First-principles data

With PET-OMat-S (machine-learned potential), we obtain for Cr3MoW2 (space group Amm2) a unit cell volume (Z = 2) of 166.8 Å³ and a volume per atom of 13.90 Å³.
Calculations on CuSb2Tb (space group P4/nmm) with r2SCAN meta-GGA yield a unit cell volume of 182.7 Å³ and a number of formula units Z of 2.
Calculations on CdO3Rh (space group R-3) with r2SCAN meta-GGA yield a unit cell volume (hexagonal axes) of 362.7 Å³ and a number of formula units Z of 6.
Calculations on CCr2Si2Y2 (space group C2/m) with DFT (PBEsol) yield a unit cell volume of 217.3 Å³, a number of formula units Z of 2 and a volume per atom of 15.52 Å³.
With DFT (PBEsol), we obtain for InN3Sc2 (space group Pmmm) a unit cell volume (Z = 2) of 140.2 Å³.
Calculations on CaMo2O4 (space group I41/amd) with SCAN+rVV10 yield a unit cell volume (Z = 4) of 334.0 Å³ and a volume per atom of 11.93 Å³.
Calculations on Al3InMg4 (space group R-3m) with DFT-LDA yield a unit cell volume (hexagonal axes) of 469.7 Å³, a number of formula units Z of 3 and a volume per atom of 19.57 Å³.
With r2SCAN+SOC, we obtain for Li2S5Sr2Th (space group C2/m) a unit cell volume of 465.9 Å³ and a number of formula units Z of 2.